Computed values

| Crystal | Space group | Theory | Result |
|---|---|---|---|
| Li2Fe3F8 | C2/m | hybrid DFT (HSE06) | conventional cell volume 314.6 Å³; number of atoms in the cell 26 |
| Ca2TiSnO6 | Fm-3m, cubic | DFT (LDA) | conventional cell volume (Z = 4) 471.4 Å³; volume per atom 11.79 Å³ |
| SiC | P42/mnm | Tersoff (force field) | conventional cell volume (Z = 4) 84.01 Å³; volume per atom 10.50 Å³ |
| RbLiRhF6 | P312, trigonal | SevenNet-0+D3(BJ) (machine-learned potential) | conventional cell volume 146.3 Å³; number of atoms in the cell 9 |
| Ir4Bi3SbP4 | P1, triclinic | PET-OMat-S (machine-learned potential) | conventional cell volume 239.4 Å³; number of formula units Z 1; volume per atom 19.95 Å³ |
| Cs4Zr15C12O6 | P-3, trigonal | r2SCAN+rVV10 | conventional cell volume (37 atoms) 879.9 Å³ |
| InGaSe2 | P6_3mc, hexagonal | r2SCAN+rVV10 | conventional cell volume (8 atoms) 216.2 Å³ |
| Ag7AuSn | Imm2 | SevenNet-l3i5 (machine-learned potential) | conventional cell volume 336.8 Å³; number of formula units Z 2; volume per atom 18.71 Å³ |
| BaSi6N8 | Imm2, orthorhombic | DFT-PBEsol | conventional cell volume (Z = 2) 360.5 Å³ |
| LaIrPd | Imma, orthorhombic | BEEF-vdW | conventional cell volume (12 atoms) 240.0 Å³; volume per atom 20.00 Å³ |
| Au2Ti8N9 | P-3m1 | DFT (r2SCAN) | conventional cell volume 201.0 Å³; number of formula units Z 1 |
| Ti5Sn | Cmmm, orthorhombic | GAM | conventional cell volume (12 atoms) 214.7 Å³ |
| CuAgC6I2 | R3m, rhombohedral | r2SCAN+rVV10 | conventional cell volume (hexagonal axes, 30 atoms) 523.8 Å³ |
| Cu2ZnGeSe3Te | Cm, monoclinic | PET-MAD-S 1.6 (machine-learned potential) | conventional cell volume 369.9 Å³; number of atoms in the cell 16 |
| Pd2AuAl2 | Cmc2_1, orthorhombic | DFT (r2SCAN) | conventional cell volume 306.4 Å³; number of formula units Z 4 |
| C4H8N2O4 | C2/m | r2SCAN+D3(BJ) | conventional cell volume 326.9 Å³; number of formula units Z 2; volume per atom 9.081 Å³ |
| MgAg2TiS4 | I-4 | hybrid DFT (HSE06) | conventional cell volume 366.9 Å³; number of atoms in the cell 16 |
| HfZrTiN3 | C2, monoclinic | vdW-DF-cx | conventional cell volume (Z = 2) 132.8 Å³ |
| Ir2Zn11 | I-43m | DFT (r2SCAN) | conventional cell volume 733.7 Å³; number of formula units Z 4 |
| UIBr6 | C2/m, monoclinic | r2SCAN+rVV10 | conventional cell volume (16 atoms) 629.1 Å³ |
| Mg2Si | Fm-3m | DFT (r2SCAN) | conventional cell volume (12 atoms) 253.4 Å³; volume per atom 21.11 Å³ |
| AlTe | I4/mcm | MS0 | conventional cell volume 435.3 Å³; number of atoms in the cell 16 |
| AgGa2AsTe2 | I-4m2 | hybrid DFT (HSE06) | conventional cell volume (12 atoms) 336.6 Å³ |
| Ca3HfO5 | P-1, triclinic | DFT (r2SCAN) | conventional cell volume 476.6 Å³; number of formula units Z 4; volume per atom 13.24 Å³ |